Simulation summary

Formula & Space group & Method & Result \\
\hline
tetragonal Mg4Rh5Zr & P4/mmm & DFT (r2SCAN) & mean Bader atomic volume of magnesium 5.3 Å3; mean Bader atomic volume of zirconium 12.3 Å3; mean Bader atomic volume of rhodium 24.2 Å3 \\
cubic Fe5Nb4Sb4 & P-43m & DFT (r2SCAN) & largest atom-resolved magnetic moment 2.06 μB; spontaneous magnetization 0.11 T; spin polarization ratio at the Fermi energy (absolute value) 11 % \\